## Ca3BAsO3 (P63/mmc)
DFT (LDA) results
mean atomic volume: 16.2 Å3/atom

## ZrIn2Sb (P4mm)
DFT (r2SCAN) results
real part of the relative permittivity at 633 nm: -5.8
imaginary relative permittivity (2nk) at 633 nm: 29

## monoclinic Ba₃Ce₂UAs₆ (#12)
r2SCAN+rVV10 results
mean atomic volume: 30.7 Å3/atom

## beta-sodium borohydride (#137), Si_B center
r2SCAN with HSE06 band edges results
remark: further charges may be stable
ε(+1/-1) − E_v: 5.16 eV
E_c − ε(+1/-1): 2.46 eV

## Ag2FeSnS4 (I-42m)
DFT (r2SCAN) results
stiffness matrix element C11: 72.9 GPa
stiffness matrix element C12: 56.2 GPa
stiffness matrix element C13: 52.9 GPa
stiffness matrix element C33: 80.4 GPa
stiffness matrix element C44: 21.3 GPa
stiffness matrix element C66: 30.6 GPa

## tetragonal La₂Rh₂AsPO₂ (#99)
DFT (r2SCAN) results
400–700 nm absorption cross section per volume of a sphere in water in the small-particle limit: 12 μm²/μm³
700–1350 nm absorption cross section per volume of a sphere in water in the small-particle limit: 9.1 μm²/μm³

## orthorhombic K₂PtS₂(011) covered by orthorhombic lanthanum yttrium oxide (001)
r2SCAN+rVV10 with HSE06 band edges results
valence band step from K₂PtS₂ to LaYO₃: -1.25 eV
conduction band step from K₂PtS₂ to LaYO₃: 2.70 eV

## tetragonal Ta₆Ge₆As₅Se (#99)
a learned potential, on a structure that the potential relaxed and DFT didn't results
V_MLIP (MLIP-relaxed geometry, not DFT-relaxed): 16.80 Å3/atom
energy of formation ΔE_f from a machine-learned interatomic potential at the geometry optimized with that potential rather than DFT: -0.440 eV per atom
ML-potential decomposition energy (negative if stable, structure relaxed by the potential and not by DFT): 44 meV per atom

## cubic TmAu(111) on cubic potassium sulfide (111)
r2SCAN+rVV10 results
remark: this method failed a lab check: work of separation
work of interfacial separation: 1.17 J m-2

## monoclinic Ag₃Mg₂(PO₄)₃ (#15)
hybrid DFT (HSE06) results
largest magnitude of the magnetisation integrated over one Ag-centred atomic sphere: 0.52 Bohr magnetons
largest magnitude of the magnetisation integrated over one O-centred atomic sphere: 0.10 Bohr magnetons

## tetragonal BaCu₈P₄ (#87)
DFT (r2SCAN) results
real part of the relative permittivity at 633 nm: 6.7
imaginary relative permittivity (2nk) at 633 nm: 11

## tetragonal ZrTi₄Co₅ (#123)
DFT (r2SCAN) results
first-neighbor distance r(Ti–Co): 2.56 angstrom
first-neighbor distance r(Zr–Co): 2.77 angstrom